Calculated properties

Q: What does PET-OMat-S (machine-learned potential) give for BaNi6Sr in R-3m (1/1 superlattice)?
A: The formation energy is 0.0 eV/atom.

Task: estimate the DFT-HSE06 result for C10H14N2O4 in P-1.
Answer: calculated least direct gap 2.18 eV and calculated band gap with spin-orbit coupling 2.10 eV

Task: estimate the DFT-HSE06 result for PYZn in P-6m2.
Answer: elastic constant C33 128.8 GPa, elastic constant C44 73.87 GPa, Poisson's ratio (Hill average) 0.252, longitudinal speed of sound in a polycrystal 5.436 km/s, transverse speed of sound in a polycrystal 3.128 km/s and elastic Debye temperature 391.5 K

Q: What does DFT-PBEsol give for BMnPb in P2_1/m (AFM ↑↑↓↓)?
A: The magnetic moment is 0.0 μB/atom.

Task: estimate the sX-LDA result for BaRb2S4Zn2 in P-1 (P-1 ordering, 50% unlike pairs).
Answer: calculated band gap 2.4 eV

Task: estimate the DFT-r2SCAN result for AgHgO4V in C2.
Answer: density 7.08 g/cm³, energy above competing phases 28 meV/atom and cohesive energy 4.19 eV/atom

Q: What does DFT-r2SCAN give for As2CaCoNi in I-4m2?
A: The electrons per atom (filled shells, Co 3d) is 7.9, the band centre from the Fermi level (filled shells, Co 3d) is -2.33 eV, the electrons per atom (filled shells, Ni 3d) is 8.9, the band centre from the Fermi level (filled shells, Ni 3d) is -2.38 eV, the electrons per atom (filled shells, As 4s) is 1.7 and the band centre from the Fermi level (filled shells, As 4s) is -12.22 eV.

Q: What does r2SCAN+U give for magnesium ferrite in Cmcm?
A: The formation energy is -2.0 eV/atom.
Measurements on MgFe2O4 (Fd-3m) find a formation enthalpy of -341.4 kcal/mol, or -2.115 eV/atom (298 K).

Task: estimate the DFT-r2SCAN result for ScSbO3 in R3m.
Answer: nearest neighbours (Sb–O) 2.00 Å and nearest neighbours (Sc–O) 2.03 Å

Task: estimate the DFT-HSE06 result for AgGaHf in P-6m2 (using the HfAgSi cell parameters).
Answer: calculated band gap 0.0 eV

Q: What does OFR2 give for PbMgSSe in R3m?
A: The calculated smallest direct gap is 1.383 eV.

Task: estimate the DFT-r2SCAN result for Ga2MgSrZn in I-4m2 (+1.5% biaxial strain parallel to (110), zero out-of-plane strain).
Answer: lowest optical phonon at the zone centre (negative if imaginary) 91.78 cm⁻¹